Formula	Symmetry	Theory	Result
CuCl	Fm-3m	PBEsol	cell volume (Z = 4) 125.3 Å³
Ac₃Ga₅SnO₁₄	P321	r2SCAN	cell volume (Z = 1) 321.3 Å³
molybdenum phosphide	P-6m2	LDA	cell volume (2 atoms) 27.81 Å³; volume per atom 13.91 Å³
BaCaMg₄Sb₄	P2/m	PBE+D3	cell volume 301.4 Å³; number of atoms in the cell 10; volume per atom 30.14 Å³
K4HgP2	R-3m	r2SCAN	cell volume (hexagonal axes, 21 atoms) 751.2 Å³
Li₆Zn₅Sn	Immm	HSE06	cell volume (Z = 2) 376.6 Å³
MgV₂O₄	Cmcm	PBEsol	cell volume (28 atoms) 259.4 Å³; volume per atom 9.265 Å³
HfZrMoCu	F-43m	PBEsol	cell volume (Z = 4) 275.6 Å³
yttrium trialuminide	R-3m	LDA	cell volume (hexagonal axes, Z = 3) 219.2 Å³
Ni6ZnGa5	P-3m1	r2SCAN	cell volume (Z = 1) 142.4 Å³
Cd3Zn2STe4	R3m	HSE06	cell volume (hexagonal axes) 925.5 Å³; number of formula units Z 3
Ba₃SnTi₂O₉	P-3m1	SevenNet-0 (machine-learned potential)	cell volume (Z = 1) 204.5 Å³